Calculated properties

DFT-r2SCAN gives CaLaCuAl7(112) surface [P4mm] (outermost layer Al, subsurface Al and CaLaAl4 and, on the other side, outermost layer CuAl, subsurface CaLaAl4) a mean surface energy of 1.01 J/m² and a mean tensile surface stress averaged over directions of 1.2 N/m.
DFT-r2SCAN gives the (101) surface of Cu3PSe4 [I-42m] (ending in half a plane of Cu over Se and Cu) a mean surface energy of 0.34 J/m² and a mean tensile surface stress averaged over directions of -0.3 N/m.
DFT-r2SCAN predicts that SmRh3C(100) surface [Pm-3m] (outermost layer SmRh, subsurface Rh2C and, on the other side, outermost layer Rh2C, subsurface SmRh) has a mean surface energy of 1.79 J/m² and a mean tensile surface stress averaged over directions of 3.5 N/m.
DFT-r2SCAN predicts that the (001) surface of Ba2CaMgAl2F14 [C2/c] (ending in half a plane of Ca over F) has a mean surface energy of 0.71 J/m², a filled surface states above valence top of 0.72 eV, an empty surface states below conduction bottom of 1.11 eV and a mean tensile surface stress averaged over directions of -0.1 N/m.